Task: estimate the DFT-PBEsol result for bismuth incorporated on the sulfur sublattice (next to 6 Pb) in Pb6SnS7 in R-3, No. 148 (substituted fraction x = 1/28).
Answer: computed gap between filled and empty levels 0.000 eV

Q: What does r²SCAN with spin–orbit coupling give for electrons in Zn3(BO3)(PO4) in Cm?
A: The Seebeck coefficient at 600 K (doping 1e+18 per cm³) is -479 μV/K, the Seebeck coefficient at 600 K (doping 1e+19 per cm³) is -284 μV/K and the Seebeck coefficient at 600 K (doping 1e+20 per cm³) is -114 μV/K.

Task: estimate the DFT-r2SCAN result for Ga3NAs2 in I-4m2 (+0.8% biaxial strain in the (001) plane).
Answer: volume 18.6 Å³ per atom

Q: What does DFT-r2SCAN give for Zr4PdHg in P4/mmm, No. 123?
A: The lowest optical phonon at the zone centre (negative if imaginary) is 69.19 cm⁻¹.

Task: estimate the HSE06 with spin–orbit coupling result for electrons in Sb2Te5 in C2/m.
Answer: highest power factor over relaxation time (300 K) 8.8 ×10¹⁰ W/(m K² s)

Task: estimate the DFT-r2SCAN result for VMnCoGa in F-43m (no spin).
Answer: bulk modulus 236 GPa

Task: estimate the r²SCAN shifted to the HSE06 gap result for Y2H4Se in R-3m, No. 166.
Answer: refractive index at long wavelengths 2.62, electronic permittivity 6.87, refractive index at 589 nm 2.95, birefringence at long wavelengths 0.121, birefringence at 589 nm 0.344 and onset of direct absorption at 1 per μm 2.21 eV

Q: What does DFT-HSE06 give for Na2MnTiSe4 in P2/m?
A: The computed band gap is 0.00 eV.

Q: What does DFT-r2SCAN give for Mg2CuAg in P4/mmm, No. 123?
A: The mean Bader basin volume (Mg) is 6.1 Å³, the mean Bader basin volume (Cu) is 25.9 Å³ and the mean Bader basin volume (Ag) is 28.4 Å³.

Task: estimate the DFT-r2SCAN result for Mn6Co5Ga in Cmmm, No. 65.
Answer: elastic constant (C44) 135 GPa, elastic constant (C55) 135 GPa and elastic constant (C66) 66.3 GPa

Task: estimate the DFT-HSE06 result for wurtzite GaAs in P63mc (carriers: electrons, level: amset-hse06, length: 16, thickness: 5, oxide: 1, gates: 2, supply: 0.7, off: -8).
Answer: subthreshold swing of the n-type transistor 67 mV per decade, drain-induced barrier lowering of the n-type transistor 44 mV/V, mobility of electrons along the channel 2920 cm²/(V s) and rate at which polar phonons scatter the channel's electrons 5.5 per ps

Task: estimate the DFT-r2SCAN result for MoBe12 in I4/mmm, No. 139.
Answer: shear modulus 164 GPa, Young's modulus 357 GPa, Poisson ratio 0.09, density 3.11 g/cm³, hydrostatic bulk modulus 144 GPa and universal anisotropy index 0.09
Experimentally, it has a density of 3.03 g/cm³ (X-ray density). Experimentally, MoBe12 (phase not stated) has a Young's modulus of 103 GPa (ceramic, 1144 K).

Q: What does r²SCAN's bands fitted to HSE06's (with spin-orbit coupling) give for PbCu2O2 in C2/c (temperature: 600, bands: hse06, carriers: electrons, doping: 19)?
A: The band gap of the bands used, in HSE06 with spin-orbit coupling is 1.57 eV.

Task: estimate the HSE06 with spin–orbit coupling result for n-type carriers in LuBiO4 in P21/c, No. 14.
Answer: Seebeck coefficient at 300 K (doping 1e+18 per cm³) -369 μV/K, Seebeck coefficient at 300 K (doping 1e+19 per cm³) -183 μV/K and Seebeck coefficient at 300 K (doping 1e+20 per cm³) -56 μV/K

Task: estimate the DFT-r2SCAN result for La6CuAg5 in Cmmm, No. 65.
Answer: permittivity at 633 nm (ε1) -3.2 and permittivity at 633 nm (ε2) 12

Task: estimate the DFT-r2SCAN result for ScTaP2 in R3m, No. 160.
Answer: field gradient Vzz (Sc) -0.38 ×10²¹ V/m², field gradient's asymmetry (Sc) 0.00, quadrupole coupling size (Sc) 2.01 MHz, highest NQR line (Sc) 0.431 MHz, field gradient Vzz (Ta) -13.1 ×10²¹ V/m² and field gradient's asymmetry (Ta) 0.00